* VRh4Zn2Sn (P4/mmm): r2SCAN meta-GGA total magnetic moment per atom 0.0 μB/atom